First-principles data

* SnSi3 (Pmmn, #59): r2SCAN meta-GGA volume of the conventional unit cell (8 atoms) 187.3 Å³
* BiPb2SbS6 (C2/m, #12): PET-OMat-S (machine-learned potential) volume of the conventional unit cell (20 atoms) 529.9 Å³